crystal; symmetry; system; theory; remark; highest-frequency Γ mode without LO–TO splitting [cm^-1]
tetracalcium phosphate (TetCP); -; -; r2SCAN meta-GGA; without LO-TO splitting; 1133
bismuth scandium oxide (Bi2Sc4O9); P1; -; r2SCANh; without LO-TO splitting; 695
Sn6SiO8; F-43m; at 5 GPa; HSE06 hybrid DFT; without LO-TO splitting; 897
strontium calcium gold phosphide (SrCaAuP); F-43m; -; DFT (PBEsol); without LO-TO splitting; 166